First-principles data

## KLaPdO3 in C2/m
r2SCAN shifted to the HSE06 gap results
computed onset above band gap: 1.12 eV
onset of direct absorption at 10 per μm: 3.55 eV
direct absorption at 589 nm: 0.00 per μm
efficiency of an ideal solar cell 0.5 μm thick by direct absorption: 2.9 %

## two-layer BiTeCl
r2SCAN+rVV10 results
work of separation: 0.214 J/m²
shear stiffness: 12.9 GPa/nm
gap between the layers' outermost nuclei: 3.00 Å

## non-crystalline Al0.75Mg0.25O1.18N0.13
r2SCAN+rVV10 results
remark: a learned potential made the glass
electronic dielectric constant: 2.96
static dielectric constant: 9.77

## InSnTaS6 in P312
r2SCAN meta-GGA results
formation energy: -0.70 eV/atom

## HfPtPd2 in P4/mmm
r2SCAN meta-GGA results
density of states within about 0.4 eV of the Fermi level: 0.316 states/eV per atom

## rhombohedral Bi2Se3 in R-3m
r2SCAN+rVV10 results
rms displacement at 298 K (Bi, c): 0.136 Å
rms displacement at 298 K (Bi, perpendicular to c): 0.102 Å
rms displacement at 298 K (Se, c): 0.122 Å
rms displacement at 298 K (Se, perpendicular to c): 0.099 Å

## MgFe4(PO4)4 in P1
r2SCAN+U results
field gradient Vzz (Mg): 1.42 ×10²¹ V/m²
field gradient's asymmetry (Mg): 0.78
quadrupole coupling size (Mg): 6.85 MHz
highest NQR line (Mg): 1.88 MHz

## NiPt9Ga2 in P4/mmm
r2SCAN meta-GGA results
field gradient Vzz (Ni): -5.91 ×10²¹ V/m²
field gradient's asymmetry (Ni): 0.76
quadrupole coupling size (Ni): 23.2 MHz
highest NQR line (Ni): 12.6 MHz
field gradient Vzz (Ga): 0.21 ×10²¹ V/m²
field gradient's asymmetry (Ga): 0.65